We ran r²SCAN on Ta2CrPt9 [P4/mmm] and found that its total magnetic moment is 4.20 μB/formula unit. We ran r²SCAN on Sr2Hg2U3O12 [P-3m1] and found that its net magnetic moment is 0.00 μB/formula unit. We ran PBEsol on CeRuCo [Imma] (remark: another spin order may be lower) and found that its magnetic moment per formula unit is 0.64 μB. We ran r²SCAN on KScS2 [R-3m] and found that its total magnetic moment is 0.00 μB/formula unit. We ran r²SCAN on La2YMg5 [I4/mmm] and found that its magnetic moment per formula unit is 0.39 μB. When SnVGe2 [P-4m2] is calculated with PBEsol (remark: another spin order may be lower), the total spin moment is 0.89 μB per formula unit. We ran r²SCAN on NiRh3Zn2 [Cmmm] and found that its magnetic moment is 2.40 μB per formula unit. We ran PBEsol on MnGaGe [P4/nmm] (remark: other calculations of this phase find no net moment) and found that its total magnetic moment per formula unit is 1.70 μB. We ran r²SCAN on MgAlO(BO3) [Ccc2] and found that its total spin moment is 0.00 μB/formula unit. When AmSe2Br2 [C2/m] is calculated with r²SCAN+rVV10, the magnetic moment is 6.28 μB/formula unit. When Co12Ni9Te4 [Cmcm] is calculated with r²SCAN, the total spin moment is 27.52 μB/formula unit. When NiPd3Au2 [Cmmm] is calculated with r²SCAN, the magnetic moment per formula unit is 0.00 μB. When ScNbH4 [P4/mmm] is calculated with r²SCAN, the total spin moment is 0.00 μB per formula unit. When Li3LaAs2 [P63mc] is calculated with r²SCANh, the magnetic moment is 0.00 μB per formula unit. We ran PBEsol on Ti3C2Cl [P-3m1] and found that its net magnetic moment is 0.00 μB/formula unit. When Hf3MoN6 [Cmc21] is calculated with r²SCAN, the magnetic moment is 0.00 μB/formula unit. We ran r²SCAN on ReOsB4 [Amm2] and found that its net moment is 0.00 μB/formula unit. When Cu2Te [Fm-3m] is calculated with r²SCAN, the net moment is 0.00 μB/formula unit. We ran r²SCAN+U on FeRuO4 [P2/c] and found that its magnetic moment is 2.00 μB/formula unit. We ran r²SCAN on BaPtGa [P213] and found that its total magnetic moment per formula unit is 0.00 μB. We ran r²SCAN+rVV10 on Zr2BI2 [P-3m1] and found that its total spin moment is 0.00 μB/formula unit. When Y3TiN [Pm-3m] is calculated with SCAN (remark: doubtful; another spin order may be lower), the magnetic moment per formula unit is 3.88 μB. We ran r²SCAN+rVV10 on LiHfNi4 [F-43m] and found that its total spin moment is 0.00 μB per formula unit. We ran r²SCAN+rVV10 on ScIrAs [P4/nmm] and found that its magnetic moment is 0.00 μB/formula unit.